DFT results

Crystal, Space group, Case, Theory, Remark, Result
a-Al2O3-MgO-Ta2O5 (molar ratio 70.2:24.6:5.3), -, -, r2SCAN+rVV10, a learned potential made the glass, ρ 3.58 g/cc
Au2AgSrGe, Imm2, -, r2SCAN meta-GGA, -, "ε″ (interband, 3 eV) 7.6; ε″ (interband, 5 eV) 4.2"
CdSrICl3, R3m, -, PET-OMat-S (machine-learned potential), doubtful: it relaxed to a cell whose proportions differ from the given one's by over 8%, volume per atom 35.6 Å³ per atom
Sc2S1.9Se1.1, Fddd, random alloy, r2SCAN meta-GGA, -, volume per atom 22.4 Å³ per atom
rhombohedral barium titanate, -, Cu_Ti center, HSE06 hybrid DFT, further charges may be stable, "zero-phonon energy for hole capture at a centre of charge -3 3.02 eV; lattice reorganization energy λ (h⁺ capture, initial q = -3) 0.83 eV; mean phonon energy E_ph for capture of a hole by the -3 charge state 74 meV; lower limit of the Huang-Rhys parameter for hole capture at q = -3 11.2; classical activation barrier to radiationless hole capture at a centre of charge -3 1.44 eV; E_em (radiative h⁺ capture, initial charge -3) 2.19 eV"
ZrRhIrSn, F-43m, -, r2SCAN meta-GGA, -, computed band gap E_g 0.00 eV
FrF3, P212121, -, r2SCAN meta-GGA, -, electron band mass 22.00 mₑ
Pd5Mg3, Cmmm, -, r2SCAN meta-GGA, "metallic, and in good metals electrons carry most of the heat", "Pugh's ratio B/G 2.82; v_l 4.71 km/s; speed of sound (transverse waves) 2.31 km/s; average sound speed v_avg 2.60 km/s; Debye characteristic temperature 311 K; κ_L,min 0.84 W/m·K"
Au2Ag3, -, "(0001) film, about 12 Å thick ({111} on the underlying cubic axes), with Pd for the outermost Ag", HSE06 hybrid DFT, doubtful, vacuum work function 5.19 eV
Ba2PO4I, P21/c, -, r2SCAN meta-GGA, -, formation energy relative to the convex hull 0.0 meV atom⁻¹; crystal binding energy relative to isolated atoms 5.49 eV atom⁻¹; mass density 4.55 g/cc; E_form (SOC) -2.978 eV atom⁻¹
Rb(UO2)2(C2O4)2(OH)·2H2O, P21/m, -, r2SCAN+U, -, energy separation between the two highest valence bands 0.00 eV
IrTaSi, F-43m, "ε_[111] = -4.5%, uniaxial", r2SCAN meta-GGA, -, lattice parameter a 5.887 Å; mass density 13.09 g/cc; mean nearest-neighbour distance 2.487 Å; d_min(Ta–first shell) 2.504 Å; longest center-to-vertex distance in the Ta coordination polyhedron 2.565 Å; average strain perpendicular to the loading direction 1.331 %